Computed values

crystal & case & functional & remark & result \\
\hline
Ru$_{2}$B$_{3}$/Ge (110) interface & - & r2SCAN with HSE06 band edges & this method failed its lab check & n-type barrier height 0.27 eV; p-type barrier height 0.38 eV \\
Pt impurity at the Mo site of the MoSi$_{2}$(110)/Si(111) heterointerface & sheet concentration of 1.95×10¹⁴ atoms/cm² & DFT-HSE06 & another sort of site lies lower; a nearly equal site gives another shift; this method puts another site lower; a lone dopant may differ; an idealized interface; the same calculation in r2SCAN failed its lab check & electron SBH 0.33 eV; barrier height for hole injection from the contact 0.82 eV \\
PrMg$_{2}$ (111)/GdVO$_{4}$ (110) contact & - & r2SCAN+rVV10 with HSE06 band edges & this method failed a lab check: a barrier's change between two metals on one substrate; 4f levels left out & n-type barrier height 0.33 eV; p-type barrier height 4.13 eV \\
HfSi$_{2}$/SiGe (001) interface & - & r2SCAN with HSE06 band edges & - & n-type barrier height 0.73 eV; p-type barrier height 0.30 eV \\
TiC on O-terminated diamond(110) & - & r2SCAN with HSE06 band edges & this method failed its lab check & n-type barrier height 3.61 eV; p-type barrier height 1.69 eV \\
MgY on ZnO(10-10) & - & r2SCAN with HSE06 band edges & this method failed its lab check & n-type barrier height -0.50 eV; p-type barrier height 3.00 eV \\
Ag (100)/Sr$_{2}$TiO$_{4}$ (001) contact & - & r2SCAN+rVV10 with HSE06 band edges & this method failed a lab check: a barrier's change between two metals on one substrate & n-type barrier height 1.10 eV; p-type barrier height 2.43 eV \\
ScNi$_{2}$/SiGe (110) interface & - & r2SCAN with HSE06 band edges & this method failed its lab check & n-type barrier height 0.52 eV; p-type barrier height 0.52 eV \\
YCo$_{3}$/ZnO (0001) interface & - & r2SCAN with HSE06 band edges & this method failed its lab check & n-type barrier height -0.83 eV; p-type barrier height 3.33 eV \\
ZrCr2 on Si(001) & - & r2SCAN with HSE06 band edges & this method failed its lab check & n-type barrier height 0.46 eV; p-type barrier height 0.66 eV \\
P4/mmm BaNb7O9(001) on I41/amd NbBO4(110) & - & r2SCAN+rVV10 with HSE06 band edges & this method failed a lab check: a barrier's change between two metals on one substrate & n-type barrier height 0.37 eV; p-type barrier height 3.93 eV \\
P63/mmc Sm(0001) on Fm-3m GeTe(111) & - & r2SCAN+rVV10 with HSE06 band edges & this method failed a lab check: a barrier's change between two metals on one substrate; 4f levels left out & n-type barrier height 0.107 eV; p-type barrier height 0.174 eV \\
TiGe$_{2}$/CdS (000$\bar{1}$) interface & - & r2SCAN with HSE06 band edges & this method failed a lab check: a barrier's change between two contacts on one III–V crystal; this method failed a lab check: a barrier's change between two nitrides or other such compounds on Si or Ge & n-type barrier height 0.0809 eV; p-type barrier height 2.08 eV \\
Ag (110)/LiZnP (110) contact, lattice match 2 & - & r2SCAN+rVV10 with HSE06 band edges & this method failed a lab check: a barrier's change between two metals on one substrate & n-type barrier height 1.02 eV; p-type barrier height 0.831 eV \\
ZrSi (010)/Mg$_{3}$P$_{2}$ (100) contact & - & r2SCAN+rVV10 with HSE06 band edges & this method failed a lab check: a barrier's change between two metals on one substrate & n-type barrier height 0.72 eV; p-type barrier height 1.52 eV \\
Co(0001) on KCl(001) (rock salt structure) & - & r2SCAN+rVV10 with HSE06 band edges & - & n-type barrier height 2.82 eV \\